First-principles data

When skutterudite CoAs3 (space group Im-3) (at 600 K) is calculated with DFT-r2SCAN, the lattice component of thermal conductivity (κl) is 11 W/mK, the isotopically pure lattice thermal conductivity is 11 W/mK, the lattice thermal conductivity including grain-boundary scattering (100 nm grains) is 6.2 W/mK, the lattice contribution to the thermal diffusivity is 4.7 mm²/s, the constant-volume volumetric heat capacity ρc_v is 2.35 MJ/(m³ K) and the heat-capacity-weighted anharmonic phonon linewidth as a percentage of frequency is 0.57.

We ran r2SCAN+rVV10 on orthorhombic BiInS3 (space group Pnma, no. 62) (absolute temperature 300 K) and found that its lattice component of thermal conductivity (κl) is 1.6 W/mK, its isotopically pure lattice thermal conductivity is 1.6 W/mK, its lattice thermal conductivity including grain-boundary scattering (100 nm grains) is 1.2 W/mK, its lattice contribution to the thermal diffusivity is 0.97 mm²/s, its constant-volume volumetric heat capacity ρc_v is 1.61 MJ/(m³ K) and its heat-capacity-weighted anharmonic phonon linewidth as a percentage of frequency is 3.7.

We ran r2SCAN+U on trigonal nickel(II) niobate (NiNb2O6) (space group P321, no. 150) (absolute temperature 300 K) and found that its lattice component of thermal conductivity (κl) is 4.2 W/mK, its isotopically pure lattice thermal conductivity is 4.2 W/mK, its lattice thermal conductivity including grain-boundary scattering (100 nm grains) is 3.1 W/mK, its lattice contribution to the thermal diffusivity is 1.5 mm²/s, its constant-volume volumetric heat capacity ρc_v is 2.84 MJ/(m³ K) and its heat-capacity-weighted anharmonic phonon linewidth as a percentage of frequency is 2.9.

We ran DFT-r2SCAN on Na3BeAlSi2O8 (space group P21212) (at 600 K) and found that its lattice thermal conductivity κL in the a direction is 2.8 W/mK, its κL,b is 2.6 W/mK and its κph ∥ c is 2.2 W/mK.

We ran r2SCAN+rVV10 on cubic ordered In0.25Ga0.75As (space group P-43m, no. 215) (absolute temperature 300 K) and found that its lattice component of thermal conductivity (κl) is 24 W/mK, its isotopically pure lattice thermal conductivity is 25 W/mK, its lattice thermal conductivity including grain-boundary scattering (100 nm grains) is 9.4 W/mK, its lattice contribution to the thermal diffusivity is 15 mm²/s, its constant-volume volumetric heat capacity ρc_v is 1.63 MJ/(m³ K) and its heat-capacity-weighted anharmonic phonon linewidth as a percentage of frequency is 0.66.

When tetragonal Sr4BiNTe (space group I4mm, no. 107) (absolute temperature 300 K) is calculated with r2SCAN+rVV10, the lattice thermal conductivity κL in the a direction is 2.3 W/mK, the κL,b is 2.3 W/mK and the κph ∥ c is 1.2 W/mK.

We ran DFT-r2SCAN on triclinic Sr3Al4O9 (space group P-1, no. 2) (absolute temperature 300 K) and found that its lattice thermal conductivity κL in the a direction is 3.0 W/mK, its κL,b is 3.3 W/mK and its κph ∥ c is 3.6 W/mK.

When trigonal Sr3Ga3SbSi2O14 (space group P321, no. 150) (absolute temperature 600 K) is calculated with DFT-r2SCAN, the lattice thermal conductivity κL in the a direction is 1.1 W/mK, the κL,b is 1.1 W/mK and the κph ∥ c is 1.6 W/mK.

We ran r2SCAN+U on orthorhombic CsVOF3 (space group Pbam, no. 55) (absolute temperature 300 K) and found that its lattice component of thermal conductivity (κl) is 1.1 W/mK and its constant-volume volumetric heat capacity ρc_v is 2.01 MJ/(m³ K).

When stibioclaudetite (SbAsO3) (absolute temperature 300 K) is calculated with r2SCAN+rVV10, the lattice component of thermal conductivity (κl) is 2.3 W/mK, the isotopically pure lattice thermal conductivity is 2.3 W/mK, the lattice thermal conductivity including grain-boundary scattering (100 nm grains) is 1.9 W/mK, the lattice contribution to the thermal diffusivity is 1.1 mm²/s, the constant-volume volumetric heat capacity ρc_v is 2.04 MJ/(m³ K) and the heat-capacity-weighted anharmonic phonon linewidth as a percentage of frequency is 2.2.

When black phosphorus (P) (absolute temperature 600 K) is calculated with r2SCAN+rVV10, the lattice component of thermal conductivity (κl) is 19 W/mK, the isotopically pure lattice thermal conductivity is 19 W/mK, the lattice thermal conductivity including grain-boundary scattering (100 nm grains) is 13 W/mK, the lattice contribution to the thermal diffusivity is 9.7 mm²/s, the constant-volume volumetric heat capacity ρc_v is 2.00 MJ/(m³ K) and the heat-capacity-weighted anharmonic phonon linewidth as a percentage of frequency is 0.96.

When Cu2SnTe3 (space group Imm2) (at 300 K) is calculated with r2SCAN+rVV10, the lattice component of thermal conductivity (κl) is 8.3 W/mK, the isotopically pure lattice thermal conductivity is 8.5 W/mK, the lattice thermal conductivity including grain-boundary scattering (100 nm grains) is 4.0 W/mK, the lattice contribution to the thermal diffusivity is 5.9 mm²/s, the constant-volume volumetric heat capacity ρc_v is 1.42 MJ/(m³ K) and the heat-capacity-weighted anharmonic phonon linewidth as a percentage of frequency is 1.4. Measurements on Cu2SnTe3 (phase not stated) find a thermal conductivity of 14.4 W/(m K) (sample with excess Te).